{"formula": "In6As4SbP", "sg": "Cm", "xc": "PBE", "volume of the unit cell (Z = 2) [Å³]": 723.6, "volume per atom [Å³]": 30.15}
{"formula": "LaZrSb", "sg": "P4/nmm, tetragonal", "xc": "PBE", "volume of the conventional unit cell (Z = 2) [Å³]": 169.9}
{"formula": "PtNO2F6", "sg": "Cmmm, orthorhombic", "xc": "vdW-DF2", "unit-cell volume (Z = 2) [Å³]": 268.6}
{"formula": "Cs4MgNi3F12", "sg": "R-3m, rhombohedral", "xc": "PBE+U", "cell volume V (hexagonal axes) [Å³]": 979.8, "number of formula units Z": 3}
{"formula": "CdZn2S3", "sg": "P3m1, trigonal", "xc": "LDA", "volume of the unit cell [Å³]": 121.0, "number of atoms in the cell": 6}
{"formula": "InGaAl2AsSb3", "sg": "Pm, monoclinic", "xc": "r2SCAN", "unit-cell volume [Å³]": 231.2, "number of formula units Z": 1}
{"formula": "Sr4PSbCl2", "sg": "P2/m", "xc": "PET-MAD-S 1.6 (machine-learned potential)", "unit cell volume [Å³]": 260.0, "number of formula units Z": 1, "volume per atom [Å³]": 32.50}
{"formula": "rock-salt ZrN", "sg": "Fm-3m", "xc": "PBE", "volume of the unit cell (8 atoms) [Å³]": 96.95}
{"formula": "Ga4AlP2Bi3", "sg": "R3m, rhombohedral", "xc": "PET-OMat-S (machine-learned potential)", "unit cell volume (hexagonal axes, Z = 3) [Å³]": 850.2, "volume per atom [Å³]": 28.34}
{"formula": "VNiSb", "sg": "P63/mmc", "xc": "PBEsol", "unit cell volume (Z = 2) [Å³]": 86.93, "volume per atom [Å³]": 14.49}
{"formula": "Ni2AuAg", "sg": "Fm-3m, cubic", "xc": "PBEsol", "volume of the conventional unit cell [Å³]": 216.5, "number of atoms in the cell": 16, "volume per atom [Å³]": 13.53}
{"formula": "Ba2Ca2Au4As3P", "sg": "Cm, monoclinic", "xc": "PBEsol", "unit cell volume [Å³]": 565.6, "number of formula units Z": 2}
{"formula": "PdAuCuSn2", "sg": "P3m1, trigonal", "xc": "BLYP", "unit cell volume [Å³]": 109.2, "number of atoms in the cell": 5}
{"formula": "V2GeC", "sg": "P63/mmc, hexagonal", "xc": "LAK", "cell volume [Å³]": 96.08, "number of atoms in the cell": 8, "volume per atom [Å³]": 12.01}
{"formula": "ZrAuIn", "sg": "F-43m, cubic", "xc": "MS0", "volume of the unit cell [Å³]": 266.1, "number of formula units Z": 4}
{"formula": "NaFeO3", "sg": "R-3, rhombohedral", "xc": "MACE-MPA-0+D3(BJ) (machine-learned potential)", "conventional cell volume (hexagonal axes, 30 atoms) [Å³]": 351.3}
{"formula": "PbCO2Cl", "sg": "C2/m, monoclinic", "xc": "r2SCAN", "cell volume V (Z = 4) [Å³]": 330.0}
{"formula": "Ba2CuScO4", "sg": "P4/mmm, tetragonal", "xc": "r2SCAN0", "volume of the unit cell [Å³]": 134.4, "number of formula units Z": 1, "volume per atom [Å³]": 16.80}
{"formula": "Hf2Ti2NbN5", "sg": "R-3m, rhombohedral", "xc": "PET-OMat-S (machine-learned potential)", "unit cell volume (hexagonal axes, 30 atoms) [Å³]": 323.3}
{"formula": "Gd3Co2B6", "sg": "P63/m, hexagonal", "xc": "PBE+U", "cell volume V (22 atoms) [Å³]": 312.4, "volume per atom [Å³]": 14.20}
{"formula": "ZnBeS2", "sg": "Cm", "xc": "r2SCAN", "cell volume (Z = 8) [Å³]": 539.8, "volume per atom [Å³]": 16.87}
{"formula": "TaPtAl", "sg": "F-43m, cubic", "xc": "EAM (force field)", "volume of the unit cell (12 atoms) [Å³]": 227.4}
{"formula": "MgBeSe2", "sg": "P3m1, trigonal", "xc": "r2SCAN+rVV10", "conventional cell volume (Z = 20) [Å³]": 1498}
{"formula": "LaPdGe2Si", "sg": "I4mm, tetragonal", "xc": "PET-MAD-S 1.6 (machine-learned potential)", "conventional cell volume (Z = 2) [Å³]": 193.4}